DFT results

BiTeO<sub>4</sub> [C2, monoclinic], N dopant on an O site (N<sub>O</sub>), 4c site (0.1, 0.3, 0.36), most favorable growth conditions for this defect; r²SCAN with HSE06 band edges; formation energy for E<sub>F</sub> in the middle of the band gap 3.68 eV
RbNiSe2 [I-4m2]; OFR2; DOS within ~0.2 eV of E<sub>F</sub> 0.709 states/eV per atom; avg. Fermi velocity v<sub>F</sub> 3.898 10⁵ m/s
Sr<sub>6</sub>N<sub>2</sub>Te<sub>3</sub> [I4/mmm, tetragonal]; r²SCAN+rVV10 shifted to the HSE06 gap; static refractive index n(0) 2.37; high-frequency dielectric constant 5.60; refractive index n (λ = 589 nm) 2.61; long-wavelength birefringence 0.112; double refraction for 589 nm light 0.082; E<sub>onset</sub> (direct absorption, α = 1/μm) 1.80 eV
MnRh<sub>3</sub>Zn<sub>2</sub> [Cmmm, orthorhombic]; DFT (r2SCAN); average QTAIM charge of Mn 0.86 e; average QTAIM charge of Rh -0.58 e; average QTAIM charge of Zn 0.43 e